We ran r²SCAN+rVV10 on Cs3Rb2US6 in C2/m and found that its occupied U 5f band center relative to the Fermi level is -0.90 eV, its electron occupation of the 3p subshell per sulfur atom is 4.7 and its occupied S 3p band center relative to the Fermi level is -1.23 eV. When ZrCr2CP in Cmcm is calculated with r²SCAN, the occupied P 3p band center relative to the Fermi level is -5.23 eV. We ran r²SCAN+rVV10 on monoclinic MnHfTe<sub>4</sub> in P2/m and found that its occupied Te 5p band center relative to the Fermi level is -2.69 eV. We ran r²SCAN on trigonal Pd<sub>2</sub>SnS<sub>3</sub> in P-3m1 and found that its occupied S 3p band center relative to the Fermi level is -4.01 eV. We ran r²SCAN+rVV10 on InTe2 in C2/m and found that its occupied Te 5p band center relative to the Fermi level is -2.74 eV. When rhombohedral La<sub>8</sub>PSe<sub>4</sub>S<sub>3</sub> in R-3m is calculated with r²SCAN+rVV10, the occupied Se 4p band center relative to the Fermi level is -4.23 eV, the electron occupation of the 3p subshell per sulfur atom is 4.5 and the occupied S 3p band center relative to the Fermi level is -4.71 eV. We ran r²SCAN+rVV10 on monoclinic Na<sub>2</sub>MnNpTe<sub>4</sub> in P2/m and found that its occupied Te 5s band center relative to the Fermi level is -10.61 eV, its electron occupation of the 5p subshell per tellurium atom is 4.7 and its occupied Te 5p band center relative to the Fermi level is -2.18 eV. We ran r²SCAN on rhombohedral Zr<sub>2</sub>CSb in R-3m and found that its occupied Sb 5p band center relative to the Fermi level is -3.27 eV. When HgGeSe in C2/m is calculated with r²SCAN+rVV10, the occupied Se 4p band center relative to the Fermi level is -3.67 eV. When trigonal LiCeCu<sub>2</sub>P<sub>2</sub> in P-3m1 is calculated with r²SCAN, the occupied P 3p band center relative to the Fermi level is -3.75 eV. We ran r²SCAN+rVV10 on orthorhombic CsYAuTe<sub>3</sub> in Cmcm and found that its occupied Te 5s band center relative to the Fermi level is -10.62 eV, its electron occupation of the 5p subshell per tellurium atom is 4.6 and its occupied Te 5p band center relative to the Fermi level is -1.90 eV. We ran r²SCAN on monoclinic AgSb<sub>3</sub>S<sub>6</sub> in P2<sub>1</sub>/m and found that its occupied S 3p band center relative to the Fermi level is -2.97 eV. We ran r²SCAN+rVV10 on RbRhNpS3 in P21/m and found that its occupied Np 5f band center relative to the Fermi level is -0.91 eV, its electron occupation of the 3p subshell per sulfur atom is 4.5 and its occupied S 3p band center relative to the Fermi level is -3.50 eV. When tetragonal UGeS in P4/nmm is calculated with r²SCAN, the occupied Ge 4p band center relative to the Fermi level is -2.44 eV, the electron occupation of the 3p subshell per sulfur atom is 4.3 and the occupied S 3p band center relative to the Fermi level is -4.03 eV. We ran r²SCAN on Y4InCBi in Cmcm and found that its occupied C 2p band center relative to the Fermi level is -2.52 eV, its electron occupation of the 6s subshell per bismuth atom is 1.6, its occupied Bi 6s band center relative to the Fermi level is -11.44 eV, its electron occupation of the 6p subshell per bismuth atom is 3.8 and its occupied Bi 6p band center relative to the Fermi level is -2.99 eV. When orthorhombic La<sub>2</sub>PtAs in Cmcm is calculated with r²SCAN+rVV10, the occupied As 4s band center relative to the Fermi level is -10.26 eV, the electron occupation of the 4p subshell per arsenic atom is 3.7 and the occupied As 4p band center relative to the Fermi level is -2.31 eV. When hexagonal Y<sub>5</sub>Ge<sub>3</sub>C in P6<sub>3</sub>/mcm is calculated with r²SCAN, the occupied C 2p band center relative to the Fermi level is -1.63 eV. We ran r²SCAN+rVV10 on rhombohedral In<sub>2</sub>Ta<sub>3</sub>Te<sub>6</sub> in R32 and found that its occupied Te 5s band center relative to the Fermi level is -11.66 eV, its electron occupation of the 5p subshell per tellurium atom is 4.2 and its occupied Te 5p band center relative to the Fermi level is -3.32 eV. We ran r²SCAN+rVV10 on tetragonal La<sub>4</sub>BiTe<sub>3</sub> in I4/mmm and found that its occupied Bi 6p band center relative to the Fermi level is -2.49 eV, its electron occupation of the 5s subshell per tellurium atom is 1.6, its occupied Te 5s band center relative to the Fermi level is -12.24 eV, its electron occupation of the 5p subshell per tellurium atom is 4.4 and its occupied Te 5p band center relative to the Fermi level is -4.00 eV. When Na2MnInSe4 in P2/m is calculated with r²SCAN, the occupied Se 4p band center relative to the Fermi level is -2.48 eV. We ran r²SCAN+rVV10 on monoclinic La<sub>6</sub>GeAs<sub>3</sub>S<sub>2</sub> in C2/m and found that its occupied S 3p band center relative to the Fermi level is -4.21 eV. We ran r²SCAN+rVV10 on TlLa5Te4 in I4/m and found that its occupied La 4f band center relative to the Fermi level is -2.03 eV, its electron occupation of the 5s subshell per tellurium atom is 1.6, its occupied Te 5s band center relative to the Fermi level is -12.12 eV, its electron occupation of the 5p subshell per tellurium atom is 4.4 and its occupied Te 5p band center relative to the Fermi level is -3.86 eV. We ran r²SCAN on hexagonal GaNbS<sub>2</sub> in P-6m2 and found that its occupied S 3p band center relative to the Fermi level is -4.35 eV. We ran r²SCAN on monoclinic U<sub>4</sub>PSe<sub>3</sub> in P2/m and found that its occupied Se 4p band center relative to the Fermi level is -4.75 eV. We ran r²SCAN on monoclinic Cu<sub>5</sub>Ge<sub>2</sub>Se<sub>7</sub> in C2 and found that its occupied Se 4p band center relative to the Fermi level is -3.74 eV. We ran r²SCAN+rVV10 on monoclinic ordered Sn<sub>3</sub>PTe<sub>0.5</sub>Se<sub>1.5</sub> in C2/m and found that its occupied Te 5s band center relative to the Fermi level is -11.69 eV, its electron occupation of the 5p subshell per tellurium atom is 4.2, its occupied Te 5p band center relative to the Fermi level is -3.35 eV, its electron occupation of the 4p subshell per selenium atom is 4.5 and its occupied Se 4p band center relative to the Fermi level is -3.31 eV. When Y6Ge2SiSe3 in C2/m is calculated with r²SCAN+rVV10, the occupied Si 3p band center relative to the Fermi level is -1.36 eV, the electron occupation of the 4p subshell per selenium atom is 4.7 and the occupied Se 4p band center relative to the Fermi level is -4.04 eV. We ran r²SCAN on Y7InS5 in Cmcm and found that its occupied S 3p band center relative to the Fermi level is -5.44 eV.